Compound, Symmetry, Method, Result
BiSc₂SbO₈, Imm2, r²SCAN+rVV10, volume of the unit cell 295.4 Å³; number of atoms in the cell 24
LaPd₂Pb, P4/mmm, LDA, volume of the conventional unit cell 83.49 Å³; number of atoms in the cell 4